DFT results

Crystal & Symmetry & Functional & Result \\
\hline
interface of BaHf$_x$Ti$_{1-x}$O$_3$ (x = 0.75) with BaSn$_x$Ge$_{1-x}$O$_3$ (x = 0.75), pseudomorphic on BaSn$_{0.75}$Ge$_{0.25}$O$_3$(001) & - & a dielectric-dependent hybrid + spin-orbit coupling & VBM of BaHf$_{0.75}$Ti$_{0.25}$O$_3$ relative to BaSn$_{0.75}$Ge$_{0.25}$O$_3$ 0.0180 eV; calculated energy gap of BaHf$_{0.75}$Ti$_{0.25}$O$_3$ 4.50 eV; calculated energy gap of BaSn$_{0.75}$Ge$_{0.25}$O$_3$ 2.53 eV \\
LaPdGa$_5$ & P4/mmm & DFT (PBEsol) & shear modulus (VRH average) 46.31 GPa; Hill Young's modulus E$_H$ 117.0 GPa; elastic constant C$_{11}$ 161.2 GPa; elastic constant C$_{12}$ 31.32 GPa; elastic constant C$_{13}$ 50.96 GPa; elastic constant C$_{33}$ 153.4 GPa \\
cubic Y$_3$Al$_5$O$_{12}$(110) on top of cubic TiPtGe(110) & - & r2SCAN+rVV10 with HSE06 band edges & VBM of Y$_3$Al$_5$O$_{12}$ relative to TiPtGe -3.91 eV; CBM of Y$_3$Al$_5$O$_{12}$ relative to TiPtGe 0.83 eV \\
YMgPdGa & F$\bar{4}$3m & r2SCAN meta-GGA & bulk modulus B$_0$ 82 GPa \\